First-principles data

crystal	symmetry	method	elastic stiffness constant C11 [GPa]	elastic stiffness constant C12 [GPa]	elastic stiffness constant C13 [GPa]	elastic stiffness constant C22 [GPa]	elastic stiffness constant C23 [GPa]	elastic stiffness constant C33 [GPa]
AgMnF4	P21/c, No. 14	r2SCAN+U	89.0	55.3	44.4	92.2	54.6	87.3